Simulation summary

Crystal  Symmetry  Case  Functional  Remark  Highest power factor over relaxation time (300 K) [×10¹⁰ W/(m K² s)]  Highest power factor over relaxation time (600 K) [×10¹⁰ W/(m K² s)]  Highest power factor over relaxation time (900 K) [×10¹⁰ W/(m K² s)]
Sr3Sc4O9  R3, No. 146  electron transport  r2SCAN + SOC  -  14  16  14
Sr2CaO3  P-3m1  holes  r2SCAN + SOC  -  27  69  84
cubic Rb2Te  -  electron transport  HSE06 + SOC  -  2.3  6.4  11
monoclinic ErNbO4  -  positive charge carriers (holes)  DFT-HSE06  -  9.4  25  34
NbFeSb  F-43m  holes  HSE06 + SOC  -  32  84  130
Zr2Pt2InSb  I-42d  holes  HSE06 + SOC  -  8.2  19  27
CaAl2O4  P63, No. 173  electron transport  r2SCAN + SOC  -  2.8  7.6  14
Ca2Zn2As3  C2/m  holes  r2SCAN + SOC  The undoped crystal's own electrons and holes change the coefficient by 10 μV/K or more up to 10¹⁸ per cm³ at 600 K and up to 10¹⁹ at 900 K, and the second set's often at heavier doping and lower temperature too. Those values hang on the gap, and on giving electrons and holes the same relaxation time. r2SCAN usually makes a gap too narrow. HSE06 gives these bands a gap of 0.80 eV  8.6  16  23
BaYAgTe3  Cmcm, No. 63  positive charge carriers (holes)  HSE06 + SOC  -  3.6  12  21
Pr2NCl3  Ibam, No. 72  electron transport  DFT-HSE06  -  15  35  47
LaY2In3Te6  C2/m, No. 12  positive charge carriers (holes)  HSE06 + SOC  -  1.6  4.3  7.5
Ca2V2O7  C2/m, No. 12  positive charge carriers (holes)  r2SCAN + SOC  -  14  19  19